{"compound": "feldspar-type SrGa2Si2O8", "method": "DFT-r2SCAN", "Sr-projected mean phonon frequency [cm-1]": 113, "Ga-projected mean phonon frequency [cm-1]": 260, "Si-projected mean phonon frequency [cm-1]": 596, "O-projected mean phonon frequency [cm-1]": 496}
{"compound": "europium hexaboride", "space_group": "Pm-3m, no. 221", "method": "rev-vdW-DF2", "a-axis lattice constant [Å]": 4.140, "measured": "a = 4.182 Å (CaB6 type)"}
{"compound": "B13C2(0001) on FeSe2(001)", "method": "r2SCAN+rVV10", "smallest cross-interface atomic separation [Å]": 1.79}
{"compound": "Ba2CuAgAu6", "space_group": "C2/m, no. 12", "method": "DFT-r2SCAN", "free-carrier plasma energy without interband screening [eV]": 2.98, "minimum unscreened ħω_p over polarizations [eV]": 2.08, "lowest-energy plasmon [eV]": 8.05, "localized surface plasmon resonance quality factor −ε1/ε2 at 633 nm": 0.28, "αs (opaque sample) [%]": 44, "visible transmittance T_vis at a film thickness of 10 nm [%]": 34}
{"compound": "(01-11) BiAlTe2 surface", "space_group": "P-3m1, no. 164", "method": "r2SCAN+rVV10", "remark": "perhaps lowered by a distortion", "surface energy [J/m2]": 0.19}
{"compound": "Cs4(O2)3", "space_group": "P1", "method": "DFT-HSE06", "theoretical bandgap energy [eV]": 0.00}
{"compound": "Ga2AlAs3", "space_group": "F222", "method": "optB88-vdW", "average DOS within approximately ±0.4 eV of the Fermi level [states/eV per atom]": 0.342}
{"compound": "Sb4Se3", "space_group": "R-3m, no. 166", "method": "r2SCAN + spin-orbit coupling", "remark": "The undoped crystal's own electrons and holes change the coefficient by 10 μV/K or more up to 10²⁰ per cm³ at 300 K, up to 10²⁰ at 600 K and up to 10²⁰ at 900 K, and the second set's often at heavier doping and lower temperature too. Those values, of which some even have their sign reversed, hang on the overlap, and on giving electrons and holes the same relaxation time. r2SCAN can close a real gap. HSE06 gives these bands no gap", "Seebeck coefficient at zero doping and T = 300 K [μV/K]": 37, "Seebeck coefficient at zero doping and T = 600 K [μV/K]": 26}